First-principles data

| crystal | symmetry | theory | remark | result |
|---|---|---|---|---|
| Cu2CdGeTe4 | C2 | SG4 | - | cell volume V (16 atoms) 447.2 Å³ |
| Sc5In2N7 | I4/mmm | PET-OMat-S (machine-learned potential) | - | cell volume V (28 atoms) 335.6 Å³ |
| TlCu18In9Ga8O36 | P-3m1 | r2SCAN | - | cell volume V (72 atoms) 900.0 Å³ |
| Cu2Al3 | P-3m1 | r2SCAN | - | cell volume V (5 atoms) 72.68 Å³; volume per atom 14.54 Å³ |
| silver(III) oxide | Fdd2 | PBEsol0 | - | cell volume V (Z = 8) 484.6 Å³ |
| CaZnW2O8 | I-4 | HSE06 | - | cell volume V (24 atoms) 289.2 Å³; volume per atom 12.05 Å³ |
| Zr2ON2 | C2/m | r2SCAN | - | cell volume V (30 atoms) 365.4 Å³ |
| Ca2ZrTiO6 | Amm2 | rigid-ion Morse (force field) | doubtful: it relaxed to a cell whose proportions differ from the given one's by over 8% | cell volume V 254.7 Å³; number of atoms in the cell 20 |